According to r2SCAN, B2 CoFe (Pm-3m) has a unit cell volume of 22.86 Å³, a number of atoms in the cell of 2 and a volume per atom of 11.43 Å³.

At the PBE level, Fe₃Pt₃SbAs₂ (P6̄2m) shows a unit-cell volume of 141.4 Å³ and a number of atoms in the cell of 9.

According to PBEsol, Ba₂HgMoO₆ (I4/m) has a conventional cell volume (20 atoms) of 294.5 Å³.

According to r2SCAN, Ba₂PdCuAl₆ (R3̄m) has a volume of the conventional unit cell (hexagonal axes, 30 atoms) of 682.8 Å³ and a volume per atom of 22.76 Å³.

According to r2SCAN, CoNiAs₄ (P2/m) has a conventional cell volume (6 atoms) of 95.04 Å³ and a volume per atom of 15.84 Å³.

According to PBE, Y₄Sc₂AlInN₈ (Pm) has a unit cell volume (16 atoms) of 207.2 Å³.

According to PBE, La2CuMg (P4/mmm) has a volume of the conventional unit cell of 110.9 Å³, a number of formula units Z of 1 and a volume per atom of 27.72 Å³.

According to optB88-vdW, Rb₃TaSeTe₃ (R3m) has a conventional cell volume (hexagonal axes) of 978.0 Å³ and a number of formula units Z of 3.

According to r2SCANh, Sr2CdGe3(PO4)6 (Cm) has a unit-cell volume of 861.8 Å³, a number of formula units Z of 2 and a volume per atom of 11.97 Å³.

According to SevenNet-l3i5+D3(BJ) (machine-learned potential), CsRbLiBi (P21/m) (remark: doubtful: it relaxed to a cell whose proportions differ from the given one's by over 8%) has a unit cell volume of 328.6 Å³ and a number of formula units Z of 2.

At the optB88-vdW level, URu₂Si₂ (I4/mmm) shows a volume of the conventional unit cell (10 atoms) of 165.9 Å³.

At the PET-OMat-S (machine-learned potential) level, ScAlN2 (I41/amd) shows a unit cell volume of 162.3 Å³ and a number of atoms in the cell of 16.

According to r2SCAN+D4, Mg₂ZnO₃ (P3̄m1) has a cell volume (Z = 1) of 56.16 Å³.

At the PBE level, Si₃GeN₄O₂ (P1) shows a volume of the unit cell of 126.5 Å³, a number of formula units Z of 1 and a volume per atom of 12.65 Å³.

At the r2SCAN level, sodium tetrafluoroaurate(III) (P4/mcc) shows a volume of the conventional unit cell of 172.7 Å³ and a number of formula units Z of 2.

At the r2SCAN level, Al₃Ge (Pmma) shows a conventional cell volume (16 atoms) of 287.0 Å³.